formula  symmetry  theory  vL (polycrystal) [km/s]  transverse elastic wave velocity vt of the polycrystalline material [km/s]  Debye temperature (TD) derived from the elastic tensor [K]
magnesium gallium aluminum sulfide MgGaAlS4  I-4, #82  r²SCAN+rVV10, from the elastic constants  5.39  2.99  350